First-principles data

r2SCANh run on CsCl-type CsI finished: calculated band gap = 5.03 eV [observed: band gap 6.1 eV (300 K, Tl-activated scintillator)]
r2SCAN run on Sc3InO in Pm-3m finished: Fermi velocity vF (rms) = 0.35 ×10⁶ m/s, logarithmic average phonon frequency ω_log = 25 meV, ħω̄_2 = 29 meV, λ⟨(ħω)²⟩ = 300 meV², energy below which phonons contribute 50% of the EPC constant λ = 27 meV, high-energy cut-off of the phonon spectrum = 56 meV
HSE06 run on ZnGaInO4 in #10, zinc vacancy complexed with a substitutional aluminum impurity at the gallium site (VZn–AlGa), an ordered alloy (remark: Al_Ga–v_Zn can rearrange into a lower defect) finished: pair binding energy (EF at midgap, positive = bound) = 0.06 eV, pair binding energy (EF at the CBM, positive = bound) = 0.06 eV
PBEsol run on ZnAuYLa in #99 finished: heat of formation = -0.56 eV atom⁻¹
r2SCAN run on GaCu2Se3 in #9 finished: heat of formation = -0.46 eV atom⁻¹
HSE06 run on (001) ordered Rb0.5Li0.5Br surface in #63, top layer half a layer of Br, then RbLiBr, from the bulk band edges finished: surface EA = 2.28 eV
r2SCAN+rVV10 run on CaAg(010) [Cmcm] on top of CaIn2P2(10-12) [P63/mmc] (remark: this method failed a lab check: work of separation) finished: work per unit area to separate the interface into two free surfaces = 1.78 J m-2
r2SCAN run on Mn2LaSr3O8 in #38 finished: rigidity modulus = 78 GPa, Young's modulus (Y) = 198 GPa
r2SCAN run on Zn4YSr2Si4 in #71 finished: Si–Si nearest-neighbor distance = 2.31 Å, Zn–Si nearest-neighbor distance = 2.40 Å, Y–Zn nearest-neighbor distance = 3.16 Å, Sr–Si nearest-neighbor distance = 3.20 Å
r2SCAN+rVV10 run on cinnabar-type HgSe in P3221 finished: E_hull = 0.0 meV/atom, atomization energy per atom = 1.98 eV atom⁻¹, ρ = 8.89 g/cm³, formation energy E_f calculated with spin–orbit coupling (SOC) = -0.259 eV atom⁻¹ [observed: HgSe (F-43m): cohesive energy 80 kcal/mol, or 1.73 eV per atom; HgSe (sphalerite, F-43m): density 8.25 g/cm³; HgSe (α, F-43m): formation enthalpy -58 kJ/mol (298 K, average of high-temperature measurements, third law vapour pressure)]
rVV10 run on litharge (PbO), +1.6% uniaxial strain along [100], other dimensions held (remark: without LO-TO splitting) finished: highest-frequency Γ mode without LO–TO splitting = 375 1/cm
HSE12s run on AgCoSc2 in #123 finished: calculated band gap = 0.00 eV